| crystal | symmetry | functional | result |
|---|---|---|---|
| Ca2Mg3Au4 | P21/c | r2SCAN meta-GGA | distance to the convex hull 0.0 meV/atom; crystal binding energy relative to isolated atoms 3.26 eV per atom; total DOS at the Fermi energy 0.39 per eV per atom; Sommerfeld constant without mass enhancement 8.19 mJ/(mol K²); mass per unit volume 8.09 g/cm3; formation energy E$_{f}$ calculated with spin–orbit coupling (SOC) -0.714 eV per atom |
| Nb2PdPt3 | Pmm2 | r2SCAN meta-GGA | distance to the convex hull 11 meV/atom; crystal binding energy relative to isolated atoms 6.37 eV per atom; total DOS at the Fermi energy 0.57 per eV per atom; Sommerfeld constant without mass enhancement 8.04 mJ/(mol K²); mass per unit volume 15.41 g/cm3; formation energy E$_{f}$ calculated with spin–orbit coupling (SOC) -0.685 eV per atom |
| monoclinic Co$_{2}$Y$_{2}$Zn$_{3}$ | C2/m, no. 12 | r2SCAN meta-GGA | distance to the convex hull 122 meV/atom; crystal binding energy relative to isolated atoms 3.37 eV per atom; total DOS at the Fermi energy 0.48 per eV per atom; Sommerfeld constant without mass enhancement 7.98 mJ/(mol K²); mass per unit volume 6.68 g/cm3 |
| monoclinic Ag$_{2}$SY$_{6}$ | P2$_{1}$/c, no. 14 | r2SCAN meta-GGA | distance to the convex hull 29 meV/atom; crystal binding energy relative to isolated atoms 4.34 eV per atom; total DOS at the Fermi energy 0.80 per eV per atom; Sommerfeld constant without mass enhancement 17.01 mJ/(mol K²); mass per unit volume 5.22 g/cm3 |
| orthorhombic Pd$_{5}$Ti$_{3}$ | Cmmm, no. 65 | r2SCAN meta-GGA | distance to the convex hull 52 meV/atom; crystal binding energy relative to isolated atoms 4.90 eV per atom; total DOS at the Fermi energy 0.74 per eV per atom; Sommerfeld constant without mass enhancement 13.92 mJ/(mol K²); mass per unit volume 9.26 g/cm3 |
| Mg2Rh2Zn3 | C2/m | r2SCAN meta-GGA | distance to the convex hull 38 meV/atom; crystal binding energy relative to isolated atoms 3.07 eV per atom; total DOS at the Fermi energy 0.26 per eV per atom; Sommerfeld constant without mass enhancement 4.27 mJ/(mol K²); mass per unit volume 7.28 g/cm3 |
| orthorhombic AuB$_{2}$Nb$_{2}$ | Cmmm, no. 65 | r2SCAN meta-GGA | distance to the convex hull 89 meV/atom; crystal binding energy relative to isolated atoms 6.32 eV per atom; total DOS at the Fermi energy 0.35 per eV per atom; Sommerfeld constant without mass enhancement 4.10 mJ/(mol K²); mass per unit volume 10.56 g/cm3; formation energy E$_{f}$ calculated with spin–orbit coupling (SOC) -0.603 eV per atom |
| rhombohedral Rh$_{6}$V$_{7}$ | R-3m, no. 166 | r2SCAN meta-GGA | distance to the convex hull 197 meV/atom; crystal binding energy relative to isolated atoms 5.26 eV per atom; total DOS at the Fermi energy 0.78 per eV per atom; Sommerfeld constant without mass enhancement 23.9 mJ/(mol K²); mass per unit volume 8.79 g/cm3 |
| Sc8O2N | P-3m1 | r2SCAN meta-GGA | distance to the convex hull 109 meV/atom; crystal binding energy relative to isolated atoms 5.36 eV per atom; total DOS at the Fermi energy 0.47 per eV per atom; Sommerfeld constant without mass enhancement 12.1 mJ/(mol K²); mass per unit volume 3.20 g/cm3 |
| tetragonal Ga$_{3}$La$_{2}$Pd$_{4}$Zn | P-4m2, no. 115 | r2SCAN meta-GGA | distance to the convex hull 0.0 meV/atom; crystal binding energy relative to isolated atoms 4.25 eV per atom; total DOS at the Fermi energy 0.65 per eV per atom; Sommerfeld constant without mass enhancement 15.4 mJ/(mol K²); mass per unit volume 8.31 g/cm3 |
| triclinic Ag$_{2}$Br$_{8}$OsRb | P-1, no. 2 | r²SCAN+rVV10 | distance to the convex hull 42 meV/atom; crystal binding energy relative to isolated atoms 2.87 eV per atom; total DOS at the Fermi energy 0.33 per eV per atom; Sommerfeld constant without mass enhancement 9.4 mJ/(mol K²); mass per unit volume 5.39 g/cm3; formation energy E$_{f}$ calculated with spin–orbit coupling (SOC) -0.574 eV per atom |
| monoclinic CoGe$_{2}$Pt | P2$_{1}$/m, no. 11 | r2SCAN meta-GGA | distance to the convex hull 0.0 meV/atom; crystal binding energy relative to isolated atoms 4.85 eV per atom; total DOS at the Fermi energy 0.19 per eV per atom; Sommerfeld constant without mass enhancement 1.76 mJ/(mol K²); mass per unit volume 11.36 g/cm3; formation energy E$_{f}$ calculated with spin–orbit coupling (SOC) -0.299 eV per atom |
| V2MnRu | P4/mmm | r2SCAN meta-GGA | distance to the convex hull 34 meV/atom; crystal binding energy relative to isolated atoms 4.98 eV per atom; total DOS at the Fermi energy 0.80 per eV per atom; Sommerfeld constant without mass enhancement 7.60 mJ/(mol K²); mass per unit volume 8.03 g/cm3 |
| orthorhombic Ce$_{2}$CsTe$_{6}$ | Amm2, no. 38 | r²SCAN+rVV10 | distance to the convex hull 48 meV/atom; crystal binding energy relative to isolated atoms 3.95 eV per atom; total DOS at the Fermi energy 0.66 per eV per atom; Sommerfeld constant without mass enhancement 13.95 mJ/(mol K²); mass per unit volume 5.79 g/cm3; formation energy E$_{f}$ calculated with spin–orbit coupling (SOC) -1.236 eV per atom |
| monoclinic CoTi$_{3}$Zn | P2$_{1}$/m, no. 11 | r2SCAN meta-GGA | distance to the convex hull 134 meV/atom; crystal binding energy relative to isolated atoms 4.19 eV per atom; total DOS at the Fermi energy 0.63 per eV per atom; Sommerfeld constant without mass enhancement 7.35 mJ/(mol K²); mass per unit volume 5.82 g/cm3 |
| hexagonal GaPt$_{2}$Sb | P-6m2, no. 187 | r2SCAN meta-GGA | distance to the convex hull 42 meV/atom; crystal binding energy relative to isolated atoms 4.74 eV per atom; total DOS at the Fermi energy 0.36 per eV per atom; Sommerfeld constant without mass enhancement 3.36 mJ/(mol K²); mass per unit volume 12.8 g/cm3; formation energy E$_{f}$ calculated with spin–orbit coupling (SOC) -0.518 eV per atom |